DFT results

| formula | space group | theory | remark | energy of mixing from MgMnTe2 and MgMnSe2 in the P-4m2 structure [meV/atom] |
|---|---|---|---|---|
| Mg2Mn2Te3Se | Fmm2 | WC | not the ground state; doubtful: it includes the strain energy of another functional's geometry | 7.242 |